Crystal  Symmetry  Functional  Result
Y2Ag4Al3  Fmmm  DFT-r2SCAN  Y-4d N(EF) per eV per Y atom 0.62; Ag-4d N(EF) per eV per Ag atom 0.047; Al-3p N(EF) per eV per Al atom 0.27
Pd7Te4  P21212  DFT-r2SCAN  Pd-4d N(EF) per eV per Pd atom 0.35; Te-5s N(EF) per eV per Te atom 0.037; Te-5p N(EF) per eV per Te atom 0.47
Ca2Pd2P  Immm  DFT-r2SCAN  Ca-3d N(EF) per eV per Ca atom 0.13; Pd-4d N(EF) per eV per Pd atom 0.13; P-3p N(EF) per eV per P atom 0.29
SrRh2Sb2  P4/nmm  DFT-r2SCAN  Sr-4d N(EF) per eV per Sr atom 0.37; Rh-4d N(EF) per eV per Rh atom 0.59; Sb-5s N(EF) per eV per Sb atom 0.045; Sb-5p N(EF) per eV per Sb atom 0.36
Ta2Co2Pd  P4/mbm  DFT-r2SCAN  Ta-5d N(EF) per eV per Ta atom 0.40; Co-3d N(EF) per eV per Co atom 0.40; Pd-4d N(EF) per eV per Pd atom 0.13
TiNi2ZnAl4  I4/mmm  DFT-r2SCAN  Ti-3d N(EF) per eV per Ti atom 1.63; Ni-3d N(EF) per eV per Ni atom 0.50; Zn-3d N(EF) per eV per Zn atom 0.020; Al-3p N(EF) per eV per Al atom 0.21
CrMnRu4Ga2  P4/mmm  DFT-r2SCAN  Cr-3d N(EF) per eV per Cr atom 1.47; Mn-3d N(EF) per eV per Mn atom 0.23; Ru-4d N(EF) per eV per Ru atom 0.92; Ga-4s N(EF) per eV per Ga atom 0.028; Ga-4p N(EF) per eV per Ga atom 0.16
Sn4TeSe4  I4/m  r²SCAN+rVV10  Sn-5s N(EF) per eV per Sn atom 0.24; Sn-5p N(EF) per eV per Sn atom 0.14; Te-5s N(EF) per eV per Te atom 0.022; Te-5p N(EF) per eV per Te atom 0.47; Se-4p N(EF) per eV per Se atom 0.39